First-principles data

Q: What does PBE+U give for the lanthanum cobalt fluoride LaCo$_{2}$F$_{8}$ in I$\bar{4}$2m?
A: The volume of the conventional unit cell is 290.2 Å³ and the number of atoms in the cell is 22.